formula & symmetry & functional & energy above the convex hull [meV atom⁻¹] & cohesive energy of the solid [eV per atom] & density of states at the Fermi energy [per eV per atom] & bare electronic specific heat coefficient γ [mJ/(mol K²)] & density [g/cm3] & formation energy E_f calculated with spin–orbit coupling (SOC) [eV per atom] \\
\hline
CaAuZn2Sn & I4mm & r²SCAN & 59 & 2.79 & 0.38 & 4.45 & 7.53 & -0.459 \\